Simulation summary

* AlMoO4 (space group Cmmm), at 600 K: r2SCAN+U lattice thermal conductivity 9.9 W/(m K), isotopically pure lattice thermal conductivity 10 W/(m K), lattice thermal conductivity in 100 nm grains 7.7 W/(m K), lattice thermal diffusivity 2.6 mm²/s, isochoric heat capacity 3.74 MJ/(m³ K), heat capacity weighted anharmonic linewidth percent of frequency 3.8